Simulation summary

crystal  symmetry  functional  result
Cu₂PtNi  I4/mmm  DFT (PBE)  unit cell volume (8 atoms) 101.5 Å³
BiCdO₂I  I4mm  DFT (PBEsol)  unit cell volume 202.4 Å³; number of atoms in the cell 10
Ta6V2Pt  Immm  r2SCAN meta-GGA  volume of the unit cell (Z = 2) 299.7 Å³
VMn3Pd12  P4/mmm  DFT (PBEsol)  unit cell volume 227.7 Å³; number of formula units Z 1
AgPtZr₆  Pm-3  TM  unit cell volume (8 atoms) 163.3 Å³
VNiF₇  P-1  r2SCAN+U  unit cell volume (18 atoms) 217.6 Å³
CuAuO  Cmme  DFT (PBE)  unit-cell volume (Z = 4) 191.3 Å³; volume per atom 15.94 Å³
Ba6PuO8  Fm-3m  r2SCAN+U  volume of the conventional unit cell (60 atoms) 1296 Å³
ScHfRh2  P4/mmm  r2SCAN meta-GGA  cell volume V (Z = 1) 67.68 Å³
Ag3Ge  Pm-3m  MS2  unit-cell volume (Z = 1) 67.16 Å³; volume per atom 16.79 Å³
NbMoSe  P4/nmm  rev-vdW-DF2  volume of the unit cell 109.8 Å³; number of atoms in the cell 6
Cu₄HfMg  F-43m  SCAN  unit cell volume 330.1 Å³; number of atoms in the cell 24
W₂Ta₅  C2/m  r2SCAN+rVV10  cell volume V (Z = 2) 240.9 Å³
Sb3Se3O2  I4/mmm  r2SCAN+D3(BJ)  volume of the unit cell (32 atoms) 664.8 Å³
Al₃Pt₂  P-3m1  EAM (force field)  unit cell volume (5 atoms) 82.00 Å³; volume per atom 16.40 Å³
Sr4Ti3O10  I4/mmm  r2SCAN meta-GGA  unit cell volume 429.1 Å³; number of formula units Z 2
YGa3  Pm-3m  r2SCAN meta-GGA  volume of the conventional unit cell (4 atoms) 76.63 Å³
PbOs2O6  P-1  r2SCAN meta-GGA  unit cell volume (Z = 2) 219.6 Å³
MgKCsF₄  I4mm  r2SCAN meta-GGA  conventional cell volume (Z = 2) 239.7 Å³
Ta₅Hf₇N₁₈  P3  r2SCAN meta-GGA  cell volume V (30 atoms) 364.2 Å³; volume per atom 12.14 Å³
CoNbSi  Pnma  r2SCAN meta-GGA  cell volume (Z = 4) 158.2 Å³
InAg₂Mg  Fm-3m  AM05  unit cell volume 296.3 Å³; number of atoms in the cell 16; volume per atom 18.52 Å³
ZnPdSc  P-62m  r2SCAN meta-GGA  unit cell volume 153.7 Å³; number of formula units Z 3; volume per atom 17.08 Å³
NbCa₂O₄  I4/mmm  DFT (PBEsol)  unit cell volume 186.3 Å³; number of atoms in the cell 14